Y2Pt (space group Pnma, no. 62) by DFT-r2SCAN => elastic modulus c44 25.6 GPa, elastic modulus c55 14.3 GPa, elastic modulus c66 32.0 GPa
PbC2O4 (space group P-1) by r2SCAN+rVV10 => elastic modulus c11 38.9 GPa, elastic modulus c12 31.7 GPa, elastic modulus c13 18.8 GPa, elastic modulus c22 84.3 GPa, elastic modulus c23 34.8 GPa, elastic modulus c33 49.3 GPa
Mn2As (space group Pm, no. 6) by DFT-r2SCAN => elastic modulus c11 143 GPa, elastic modulus c12 47.8 GPa, elastic modulus c13 47.5 GPa, elastic modulus c22 132 GPa, elastic modulus c23 38.7 GPa, elastic modulus c33 134 GPa
SrGa2Sn4 (space group Cmmm, no. 65) by DFT-r2SCAN (remark: elastically unstable) => elastic modulus c11 61.6 GPa, elastic modulus c12 20.1 GPa, elastic modulus c13 40.4 GPa, elastic modulus c22 30.4 GPa, elastic modulus c23 21.6 GPa, elastic modulus c33 62.0 GPa
KNdP4O12 (space group P21) by DFT-r2SCAN => elastic modulus c11 88.3 GPa, elastic modulus c12 16.6 GPa, elastic modulus c13 35.9 GPa, elastic modulus c22 92.7 GPa, elastic modulus c23 29.1 GPa, elastic modulus c33 101 GPa
YAg2Sn2 (space group I4/mmm, no. 139) by DFT-r2SCAN => elastic modulus c11 95.8 GPa, elastic modulus c12 65.4 GPa, elastic modulus c13 61.1 GPa, elastic modulus c33 118 GPa, elastic modulus c44 28.5 GPa, elastic modulus c66 26.4 GPa
Sr3Mg2P4 (space group C2/m, no. 12) by DFT-r2SCAN => elastic modulus c44 35.2 GPa, elastic modulus c55 34.9 GPa, elastic modulus c66 32.7 GPa, elastic modulus c15 0.5 GPa, elastic modulus c25 -6.7 GPa, elastic modulus c35 10.5 GPa
orthorhombic LaLuO3 by DFT-r2SCAN => elastic modulus c11 267 GPa, elastic modulus c12 102 GPa, elastic modulus c13 118 GPa, elastic modulus c22 224 GPa, elastic modulus c23 105 GPa, elastic modulus c33 261 GPa
MnUF6·3H2O (space group C2/c, no. 15) by r2SCAN+U => elastic modulus c44 19.4 GPa, elastic modulus c55 33.4 GPa, elastic modulus c66 25.6 GPa, elastic modulus c15 -0.5 GPa, elastic modulus c25 4.6 GPa, elastic modulus c35 2.6 GPa
Sr2CaP2 (space group Cmc2_1, no. 36) by r2SCAN+rVV10 and r2SCAN => elastic modulus c11 85.7 GPa, elastic modulus c12 27.8 GPa, elastic modulus c13 28.5 GPa, elastic modulus c22 69.3 GPa, elastic modulus c23 29.8 GPa, elastic modulus c33 52.2 GPa
SrMgPdZn2 (space group Imm2) by DFT-r2SCAN => elastic modulus c44 28.2 GPa, elastic modulus c55 25.8 GPa, elastic modulus c66 21.2 GPa
ordered Sr0.5Ca1.5Ni (space group C2/m, no. 12) by r2SCAN+rVV10 => elastic modulus c11 39.7 GPa, elastic modulus c12 12.4 GPa, elastic modulus c13 11.1 GPa, elastic modulus c22 52.1 GPa, elastic modulus c23 10.6 GPa, elastic modulus c33 36.8 GPa
BaCoIrP2 (space group I-4m2, no. 119) by DFT-r2SCAN => elastic modulus c11 210 GPa, elastic modulus c12 76.6 GPa, elastic modulus c13 58.7 GPa, elastic modulus c33 140 GPa, elastic modulus c44 47.3 GPa, elastic modulus c66 96.0 GPa
Sr3RhCu (space group P2_1/m, no. 11) by DFT-r2SCAN => elastic modulus c44 21.9 GPa, elastic modulus c55 6.9 GPa, elastic modulus c66 13.3 GPa, elastic modulus c15 10.4 GPa, elastic modulus c25 -3.5 GPa, elastic modulus c35 0.0 GPa
La4Al5Br2 (space group Cmmm, no. 65) by DFT-r2SCAN => elastic modulus c44 33.1 GPa, elastic modulus c55 48.9 GPa, elastic modulus c66 26.0 GPa
Na2Mn(NH2)4 (space group P2_1/c, no. 14) by DFT-r2SCAN => elastic modulus c46 0.1 GPa
HfTi3Sn2C2 (space group P3m1, no. 156) by DFT-r2SCAN => elastic modulus c11 268 GPa, elastic modulus c12 75.9 GPa, elastic modulus c13 83.9 GPa, elastic modulus c33 273 GPa, elastic modulus c44 100 GPa, elastic modulus c14 -2.9 GPa
Mn2ZrO6 (space group C2/m, no. 12) by r2SCAN+U => elastic modulus c11 324 GPa, elastic modulus c12 81.6 GPa, elastic modulus c13 150 GPa, elastic modulus c22 444 GPa, elastic modulus c23 122 GPa, elastic modulus c33 301 GPa
Y5Bi4Sb (space group I4/m) by r2SCAN+rVV10 => elastic modulus c16 18.9 GPa
Mg4Pt3Au (space group P4/mmm, no. 123) by DFT-r2SCAN => elastic modulus c11 199 GPa, elastic modulus c12 75.7 GPa, elastic modulus c13 104 GPa, elastic modulus c33 146 GPa, elastic modulus c44 76.8 GPa, elastic modulus c66 60.6 GPa
Th5Sn3 (space group P63/mcm) by DFT-r2SCAN => elastic modulus c11 138 GPa, elastic modulus c12 66.0 GPa, elastic modulus c13 35.0 GPa, elastic modulus c33 139 GPa, elastic modulus c44 32.8 GPa
Pr3Tl (space group Pm-3m, no. 221) by DFT-r2SCAN => elastic modulus c11 66.4 GPa, elastic modulus c12 28.5 GPa, elastic modulus c44 26.2 GPa
Ag2SnTe2 (space group Pm) by r2SCAN+rVV10 => elastic modulus c44 10.6 GPa, elastic modulus c55 16.0 GPa, elastic modulus c66 3.5 GPa, elastic modulus c15 -2.2 GPa, elastic modulus c25 -3.1 GPa, elastic modulus c35 -3.5 GPa
Y2Ga2Se (space group R-3m, no. 166) by DFT-r2SCAN => elastic modulus c11 174 GPa, elastic modulus c12 41.1 GPa, elastic modulus c13 41.1 GPa, elastic modulus c33 112 GPa, elastic modulus c44 59.0 GPa, elastic modulus c14 -18.5 GPa